r2SCAN run on H6 Sr2 V1 (Fm-3m, no. 225) finished: minimum vanadium–hydrogen bond distance d_min = 1.82 Å, minimum strontium–hydrogen bond distance d_min = 2.72 Å
PET-OMat-S (machine-learned potential) run on Hf1 Mo2 O8 V1 (C222, no. 21) (remark: not the ground state) finished: lowest Γ-point phonon frequency excluding acoustic modes (imaginary reported as negative) = 117.8 cm^-1
r2SCAN+rVV10 run on ordered SnW0.5Mo0.5Se4 (P3m1, no. 156) finished: electronic DOS in a window of about ±0.4 eV centered on the Fermi energy = 0.187 states/eV per atom
r2SCAN with HSE06's shift run on amorphous Si62N38 at 2.821 g/cm³ (remark: a learned potential made the glass; this method failed a lab check: refractive index) finished: refractive index at 633 nm = 3.060